DFT results

Compound & Symmetry & Case & Method & Remark & Result \\
\hline
MgRh5Al6 & Immm & - & DFT (r2SCAN) & - & EFG V_zz (Mg) -0.22 ×10²¹ V/m²; quadrupole asymmetry parameter for magnesium 0.56; magnitude of e²qQ/h at the Mg site 1.06 MHz; frequency of the uppermost Mg NQR line 0.301 MHz \\
BaMg2Ga2N4 & Cm & - & DFT (r2SCAN) & - & average phonon frequency of the Ba atoms 105 1/cm; average phonon frequency of the Mg atoms 337 1/cm; average phonon frequency of the Ga atoms 220 1/cm; average phonon frequency of the N atoms 482 1/cm \\
diamond-cubic Ge & - & Sn at a substitutional site adjacent to C at a substitutional site & DFT (r2SCAN) & - & lowest energy found relative to the nearest-neighbour configuration for defects 4.01 Å apart in charge state 0 0.27 eV; lowest energy found relative to the nearest-neighbour configuration for defects 4.71 Å apart in charge state 0 0.37 eV; lowest energy found relative to the nearest-neighbour configuration for defects 5.68 Å apart in charge state 0 0.33 eV \\
cubic ScB₁₂ & - & - & PET-OMat-S (machine-learned potential) & without LO-TO splitting & highest Γ-point phonon frequency 1090 1/cm \\